Simulation summary

According to r²SCAN, Al₂GaPd₄Mg (space group R3̄m, #166) has a small-sphere absorption in water over the 400–700 nm range of 36 μm²/μm³ and a small-sphere absorption in water over the 700–1350 nm range of 1.2 μm²/μm³.

At the r²SCAN+rVV10 with HSE06 band edges level, GeS on PtSTe (remark: this method failed a lab check: barrier for holes) shows a valence band step from GeS to PtSTe of 0.479 eV.

According to r²SCAN, Zn₆Ac₂Si₃ (space group P6̄2m, #189) has a PDOS(E_F) of actinium 6d orbitals per eV per atom of Ac of 0.18, a PDOS(E_F) of actinium 5f orbitals per eV per atom of Ac of 0.030, a PDOS(E_F) of zinc 3d orbitals per eV per atom of Zn of 0.003 and a PDOS(E_F) of silicon 3p orbitals per eV per atom of Si of 0.049.

At the r²SCAN level, Ga₂Pd₃Y (space group P6/mmm, #191) shows an E_form of -0.8 eV/atom.

At the r²SCAN level, Ti₅Sc₃Mg₄S₁₆ (space group R3̄m, #166) shows a density of 2.85 g cm⁻³, an energy relative to competing phases of 45 meV per atom, a cohesion energy of 4.96 eV/atom and a density of states at the Fermi energy of 0.29 per eV per atom.

According to r²SCAN+U, Pa₂FeGeO₈ (space group Cmmm, #65) has an E_hull of 102 meV per atom, a density of 7.76 g cm⁻³ and a formation energy E_f calculated with spin–orbit coupling (SOC) of -2.964 eV/atom.

According to r²SCAN+rVV10, amorphous Ge₁₅As₂₁Te₆₄ (at.%) (remark: a learned potential made the glass; this method failed its lab check; its conductivities tend to be low) has a k_AF (T = 600 K) of 0.131 W/mK.

At the HSE06+BSE level, LuYRbF₇ (space group Amm2, #38) (remark: doubtful) shows an exciton binding energy (lowest direct state) of 3.882 eV, a photon energy of the first optically allowed exciton resonance of 5.413 eV and a BSE refractive index at 589 nm of 1.543.

According to r²SCAN+rVV10, BiLa₆Sb₂Se₃ (space group C2/m, #12) has a compression modulus of 64 GPa.

According to r²SCAN, Ru₅CoNb₆ (space group C2/m, #12) has a magnetization M of 0.1 Bohr magnetons per atom.

At the r²SCAN level, PdTaTi₃ (space group C2/m, #12) shows a PDOS(E_F) of titanium 3d orbitals per eV per atom of Ti of 0.87, a PDOS(E_F) of tantalum 5d orbitals per eV per atom of Ta of 0.56 and a PDOS(E_F) of palladium 4d orbitals per eV per atom of Pd of 0.16.

At the r²SCAN+rVV10 level, AlLa₂SrN (space group P4/mmm, #123) shows a real permittivity ε′ at 633 nm of 0.61 and an ε_2 at 633 nm of 19.